Computed values

| Crystal | Symmetry | Method | Result |
|---|---|---|---|
| Zn2SnPbSb4 | I-4 | SevenNet-l3i5 (machine-learned potential) | conventional cell volume 536.1 Å³; number of atoms in the cell 16 |
| Ba3BPO3 | P63/mmc | MS-PBEl | cell volume 365.9 Å³; number of atoms in the cell 16 |